DFT results

[r²SCAN] tetragonal SrRu2Ga2B (P4/mmm): conventional cell volume = 100.3 Å³, number of atoms in the cell = 6, volume per atom = 16.71 Å³
[r²SCAN] tetragonal CsK2FeH6 (I4/mmm): conventional cell volume (Z = 2) = 304.8 Å³
[HSE] rhombohedral SrLa2ZrO6 (R3): conventional cell volume (hexagonal axes) = 480.4 Å³, number of atoms in the cell = 30
[HSE] akimotoite (MgSiO3) (R-3): conventional cell volume (hexagonal axes, 30 atoms) = 262.2 Å³, volume per atom = 8.740 Å³
[r²SCAN] tetragonal Mn3C (I-42m): conventional cell volume = 318.4 Å³, number of atoms in the cell = 32, volume per atom = 9.950 Å³
[r2SCAN+U+rVV10] monoclinic Cs3SrCr2Cl9 (C2): conventional cell volume (Z = 2) = 860.7 Å³
[r²SCAN] Cu2CdSnSe4 (Fmm2): conventional cell volume (32 atoms) = 786.8 Å³
[GGA-PBEsol] α-cristobalite SiO2 (P41212): conventional cell volume = 154.2 Å³, number of atoms in the cell = 12